Computed values

Calculations on orthorhombic Sr2Pd6InP in #59 with r²SCAN yield a density of states at the Fermi level of 0.37 per eV per atom. With HSE06, we obtain for monoclinic C3H6N2O4 in #14 a calculated smallest direct band-gap energy Eg,dir of 5.54 eV and a calculated band gap with SOC of 5.54 eV. With r²SCAN+rVV10, we obtain for hexagonal mercury telluride (HgTe) in #180 an E_form of -0.11 eV atom⁻¹. When HgTe (F-43m) is measured, the formation enthalpy is -7.6 kcal/mol (298 K). With HSE06, we obtain for monoclinic In3GaTeSeS2 in #6 a harmonic average of the effective mass of holes over crystal directions of 0.452 m_e.